Simulation summary

At the PBEsol level, MoCu₃Co₂ [P-6m2] (on the lattice of MoRu3Co2) shows a mean NN distance of 2.540 Å and a Cu-site bond length averaged over the 12 nearest neighbours of 2.624 Å. According to r2SCAN, a (001) slab of In₂Sn [C2/m] (13.0 Å film) has a mean NN distance of 3.097 Å, a geometric slab thickness excluding atomic radii of 11.30 Å and a smallest interatomic separation of 3.055 Å. According to r2SCAN, a (110) slab of SrLa₂Ag [P4mm] (8.0 Å film) has a mean NN distance of 3.274 Å, a geometric slab thickness excluding atomic radii of 5.826 Å and a smallest interatomic separation of 3.124 Å. At the PBEsol level, a (010) thin film of MgPdF₄ (about 13 Å thick ({110} on the underlying tetragonal axes), with Cl for the outermost F) shows a mean NN distance of 2.050 Å, a separation of the outermost nuclei along the surface normal of 13.50 Å and a substituent–host NN distance in the slab of 2.365 Å.